monoclinic La₂NS (C2/m, monoclinic) was studied in r²SCAN, where its nearest neighbours (La–N) equals 2.47 Å and its nearest neighbours (La–S) equals 2.86 Å. monoclinic SnCaS₃ (P2₁/c, monoclinic) was studied in r2SCAN+rVV10, where its nearest neighbours (Sn–S) equals 2.35 Å and its nearest neighbours (Ca–S) equals 2.78 Å. tetragonal AlRh₅Mg₂B₂ (P4/mbm, tetragonal) was studied in r²SCAN, where its nearest neighbours (Rh–B) equals 2.14 Å, its nearest neighbours (Rh–Al) equals 2.56 Å and its nearest neighbours (Mg–B) equals 2.61 Å. Within r2SCAN+rVV10, Sr2CeHgS5 (Cmc21) is found to have a nearest neighbours (Hg–S) of 2.42 Å, a nearest neighbours (Ce–S) of 2.66 Å and a nearest neighbours (Sr–S) of 3.00 Å. orthorhombic SnZn₂Y₆ (Immm, orthorhombic) was studied in r²SCAN, where its nearest neighbours (Zn–Zn) equals 2.51 Å, its nearest neighbours (Y–Zn) equals 2.87 Å and its nearest neighbours (Y–Sn) equals 3.15 Å. Within r²SCAN, orthorhombic AcZnCsF₆ (Imma, orthorhombic) is found to have a nearest neighbours (Zn–F) of 2.01 Å, a nearest neighbours (Ac–F) of 2.44 Å and a nearest neighbours (Cs–F) of 3.05 Å. monoclinic C₈H₂₀NiO₄P₂S₄ (P2₁/c, monoclinic) was studied in r2SCAN+rVV10, where its nearest neighbours (H–C) equals 1.09 Å, its nearest neighbours (C–O) equals 1.46 Å, its nearest neighbours (P–O) equals 1.58 Å, its nearest neighbours (P–S) equals 2.00 Å and its nearest neighbours (Ni–S) equals 2.21 Å. Ba2Ga5Ge3 (P-4m2) was studied in r²SCAN, where its nearest neighbours (Ga–Ge) equals 2.61 Å, its nearest neighbours (Ge–Ge) equals 2.66 Å, its nearest neighbours (Ga–Ga) equals 2.69 Å and its nearest neighbours (Ba–Ga) equals 3.46 Å.